Calculated properties

optB86b-vdW predicts that rhombohedral GeTe has a unit cell volume (hexagonal axes) of 164.2 Å³ and a number of formula units Z of 3.
DFT-PBEsol gives IrTa [P4/nmm] a unit cell volume (4 atoms) of 64.71 Å³ and a volume per atom of 16.18 Å³.
DFT-r2SCAN gives BaCoN [Cmcm] a unit cell volume (Z = 8) of 493.4 Å³ and a volume per atom of 20.56 Å³.
MACE-MPA-0 (machine-learned potential) predicts that In₂RbCsBrCl₅ [Imm2] has a unit cell volume of 719.4 Å³ and a number of formula units Z of 2.
DFT-PBEsol predicts that AgScTe₂ [P4̄2₁m] has a unit cell volume (8 atoms) of 203.1 Å³.
DFT-PBE gives CdSnAs2 [R-3m] a unit cell volume (hexagonal axes) of 280.7 Å³ and a number of formula units Z of 3.
DFT-r2SCAN predicts that TlCsCl₃ [Fm3̄m] has a unit cell volume (40 atoms) of 1395 Å³ and a volume per atom of 34.87 Å³.
BEEF-vdW gives La2PtAg3 [Pmm2] a unit cell volume (Z = 1) of 151.0 Å³.